Q: What does BLYP give for ordered Cd$_{0.5}$Hg$_{0.25}$Zn$_{0.25}$Se [P3m1, No. 156] (in the unit cell of Cd$_2$HgZnS$_4$)?
A: The computed band gap is 0.33 eV.

Q: What does DFT (r2SCAN) give for SrLaMgRuO6 [Pc, No. 7] (600 K)?
A: The lattice thermal conductivity within one 100 nm grain (a) is 1.7 W/(m K), the lattice thermal conductivity within one 100 nm grain (b) is 1.6 W/(m K) and the lattice thermal conductivity within one 100 nm grain (c) is 1.7 W/(m K).

Task: estimate the DFT (r2SCAN) result for Pd$_3$Zn intermetallic [I4/mmm, No. 139].
Answer: resistivity times mean free path along worst axis 18.8 ×10⁻¹⁶ Ω m² and spin polarisation of current 4 %

Task: estimate the DFT (r2SCAN) result for ZrRhPdGa intermetallic [F-43m, No. 216].
Answer: formation energy -0.79 eV per atom

Task: estimate the DFT (PBEsol) result for W$_3$SiGe$_5$ [C2, No. 5] (shear strain of +1.8% between the [001] and [010] directions).
Answer: lowest optical phonon at the zone centre (negative if imaginary) 113.9 cm⁻¹

Task: estimate the r²SCAN+rVV10 result for Ba2AuBi2 [C2/m].
Answer: mean Bader basin volume (Ba) 29.9 Å³, mean Bader basin volume (Au) 32.2 Å³ and mean Bader basin volume (Bi) 44.0 Å³

Q: What does r²SCAN+rVV10 give for Cs$_2$ScTe$_3$ (cesium scandium telluride) [Cmcm, No. 63]?
A: The electrons per atom (filled shells, Te 5p) is 4.8 and the band centre from the Fermi level (filled shells, Te 5p) is -2.08 eV.

Q: What does DFT (r2SCAN) give for PaNi$_2$H$_6$ (protactinium nickel hydride) [P6/mmm, No. 191]?
A: The magnetic moment is 0.16 μB per atom.

Q: What does DFT (r2SCAN) give for Pt substituting for Ru (next to 1 In, 7 Nb and 6 Ru) in Nb3Ru4In [R-3m] (1 in 16)?
A: The density of states within about 0.4 eV of the Fermi level is 0.753 states/eV per atom.

Task: estimate the DFT (r2SCAN) result for UPd2Al3 [P6/mmm, no. 191].
Answer: interband ε2 (3 eV) 12 and interband ε2 (5 eV) 10

Q: What does r²SCAN+rVV10 give for an IrGe(011)/Nb$_2$O$_5$(100) junction (remark: this method failed a lab check: work of separation)?
A: The work of separation is 0.77 J/m².

Task: estimate the DFT (r2SCAN) result for ordered Sr$_{0.5}$Ca$_{0.5}$Zn [Amm2, No. 38].
Answer: quadrupole coupling size (Ca) 0.989 MHz and highest NQR line (Ca) 0.205 MHz

Q: What does DFT (r2SCAN) give for LaY$_4$Al$_5$ intermetallic [P4/mmm, No. 123]?
A: The elastic constant (C11) is 80.3 GPa, the elastic constant (C12) is 53.1 GPa, the elastic constant (C13) is 52.4 GPa, the elastic constant (C33) is 85.3 GPa, the elastic constant (C44) is 65.4 GPa and the elastic constant (C66) is 67.1 GPa.

Q: What does r²SCAN+rVV10 with HSE06 band edges give for a Bi interstitial (Bi$_{i}$) in Ba$_2$CaBi$_2$ intermetallic [Cmc2$_1$, No. 36]?
A: The unpaired electrons (charge +2) is 1, the unpaired electrons (charge +1) is 0.00, the unpaired electrons (charge 0) is 1 and the unpaired electrons (charge -1) is 0.00.

Task: estimate the MACE-MPA-0 (machine-learned potential) result for YFe2GeSi [I4mm] (-0.75% biaxial strain in the (001) plane) (remark: without LO-TO splitting).
Answer: highest zone-center phonon 314 cm⁻¹

Q: What does r²SCAN+rVV10 with HSE06 band edges give for a cubic GeTe(100)/ZnGa$_2$O$_4$(100) heterostructure?
A: The valence offset (film less substrate) is 4.06 eV and the conduction offset (film less substrate) is -0.07 eV.